Computed values

Ni3Fe3Se5S3 [#8] was studied in r2SCAN, where its E_hull (compound itself excluded from the hull) equals 16 meV/atom and its electronic density of states at the Fermi level N(EF) equals 0.33 per eV per atom.
Within r2SCAN+rVV10, zinc carbodiimide [#43] is found to have an E_hull (compound itself excluded from the hull) of 34 meV/atom.
Within r2SCAN+rVV10, ordered Zr3Hg0.5Cd0.5 [#123] is found to have an E_hull (compound itself excluded from the hull) of 50 meV/atom and an electronic density of states at the Fermi level N(EF) of 0.95 per eV per atom.
Within r2SCAN, LaPtSn [Cmc21] is found to have an E_hull (compound itself excluded from the hull) of 33 meV/atom and an electronic density of states at the Fermi level N(EF) of 0.43 per eV per atom.
LiNiVF7 [#5] was studied in r2SCAN+U, where its E_hull (compound itself excluded from the hull) equals 14 meV/atom.
Within r2SCAN+rVV10, KTl2Ag3S3 [#11] is found to have an E_hull (compound itself excluded from the hull) of 48 meV/atom and a cohesive energy (E_coh) of 3.13 eV/atom.
CsScI4 [#82] was studied in r2SCAN+rVV10, where its E_hull (compound itself excluded from the hull) equals 104 meV/atom.
NBT [#99] was studied in r2SCAN+rVV10, where its E_hull (compound itself excluded from the hull) equals 20 meV/atom.